{"compound": "ScZrRuCu", "space_group": "P4mm", "method": "DFT (r2SCAN)", "c-axis resistivity scaling figure of merit (ρ0λ) [10⁻¹⁶ Ω m²]": 9.140}
{"compound": "KNaAgP", "space_group": "P2_1/m, #11", "method": "r²SCAN+rVV10", "Na NQCC (absolute value) [MHz]": 1.47, "highest nuclear quadrupole resonance frequency of sodium [MHz]": 0.848, "EFG tensor eigenvalue Vzz for Ag [×10²¹ V/m²]": -22.6, "quadrupole asymmetry parameter for silver": 0.33, "EFG tensor eigenvalue Vzz for P [×10²¹ V/m²]": -2.45, "quadrupole asymmetry parameter for phosphorus": 0.50}
{"compound": "AlSnAsO6", "space_group": "P-31c", "method": "DFT (r2SCAN)", "single-crystal elastic constant C11 [GPa]": 430, "single-crystal elastic constant C12 [GPa]": 149, "single-crystal elastic constant C13 [GPa]": 140, "single-crystal elastic constant C33 [GPa]": 345, "single-crystal elastic constant C44 [GPa]": 145, "single-crystal elastic constant C15 [GPa]": 19.2}
{"compound": "Ag5AuF8", "space_group": "I-4, #82", "method": "DFT (r2SCAN)", "formation energy relative to the convex hull [meV per atom]": 45, "E_coh [eV atom⁻¹]": 2.94, "density [g/cm^3]": 7.50, "formation energy with SOC [eV atom⁻¹]": -1.175}
{"compound": "Mg3RuZn8", "space_group": "P3m1, #156", "method": "DFT (r2SCAN)", "formation enthalpy [eV atom⁻¹]": -0.2}
{"compound": "LaY2Ag4Sn4", "space_group": "Immm, #71", "method": "DFT (r2SCAN)", "interband part of Im ε(ω) at a photon energy of 0.5 eV": 37, "interband part of Im ε(ω) at a photon energy of 0.75 eV": 18, "interband part of Im ε(ω) at a photon energy of 1 eV": 15, "interband part of Im ε(ω) at a photon energy of 1.25 eV": 18, "interband part of Im ε(ω) at a photon energy of 1.5 eV": 22, "interband part of Im ε(ω) at a photon energy of 2 eV": 19}
{"compound": "HfPd2Au(110) surface", "space_group": "P4/mmm, #123", "system": "9.7 Å thick film", "method": "HSE12s", "remark": "doubtful: it includes the strain energy of another functional's geometry", "γ_surf [J m-2]": 1.4}
{"compound": "Nb2VMoC4", "space_group": "R3m, #160", "method": "SevenNet-l3i5 (machine-learned potential)", "minimum optical phonon frequency ω_min at the Γ point (imaginary modes negative) [cm-1]": -26.70}
{"compound": "SrNi2RuGa4", "space_group": "R-3m, #166", "method": "DFT (r2SCAN)", "shear elastic modulus [GPa]": 52.7, "Young's modulus [GPa]": 132, "Poisson's coefficient ν": 0.25, "density [g/cm^3]": 7.13, "bulk modulus [GPa]": 85.2, "universal anisotropic index": 0.99}
{"compound": "Na2Ta4O11", "space_group": "R-3c", "system": "(10-14) surface, ending in 2 O over Ta2O, from the bulk band edges", "method": "DFT (r2SCAN)", "valence band maximum below the vacuum level [eV]": 7.8}
{"compound": "BeZnSn2As4", "space_group": "I-42m, #121", "system": "V_Sn^0, 32-atom supercell, referenced to the pure elements", "method": "DFT (r2SCAN)", "formation energy [eV]": 3.9}
{"compound": "Fe6SiAs2", "space_group": "P-62m, #189", "method": "DFT (r2SCAN)", "self-consistent r2SCAN anisotropy field [T]": 1.1, "κ (magnetic hardness, r2SCAN, self-consistent)": 0.62, "upper bound on (BH)_max from self-consistent r2SCAN [kJ/m³]": 410, "magnetisation μ_0M computed with the r²SCAN functional [T]": 1.44}
{"compound": "NaLiCoCl4", "space_group": "C2, #5", "method": "r²SCAN+U+rVV10 shifted to the HSE06 gap", "direct absorption edge (α = 1 μm⁻¹) [eV]": 4.66, "theoretical offset of the absorption onset above the band gap [eV]": 0.16, "direct absorption edge (α = 10 μm⁻¹) [eV]": 5.43, "direct contribution to the absorption coefficient at 589 nm [per μm]": 0.00, "maximum theoretical PV efficiency for a 0.5-micrometer-thick absorber (direct absorption only) [%]": 0.0}
{"compound": "Ti2Pt2InBi", "space_group": "I-42d, #122", "method": "DFT (r2SCAN)", "theoretical smallest same-k valence-to-conduction gap with SOC [eV]": 0.78}
{"compound": "fergusonite YNbO4", "space_group": "C2/c, #15", "system": "[100], [010] shear strain component = +2.25%", "method": "DFT-PBEsol", "hole effective mass mh* harmonically averaged over directions [m0]": 1.778, "E_strained − E_unstrained [meV per atom]": 1.186, "shear component of the stress tensor [GPa]": 1.397}
{"compound": "Hf2Rh3In", "space_group": "P-3m1, #164", "method": "DFT (r2SCAN)", "interband part of Im ε(ω) at a photon energy of 3 eV": 14, "interband part of Im ε(ω) at a photon energy of 5 eV": 14}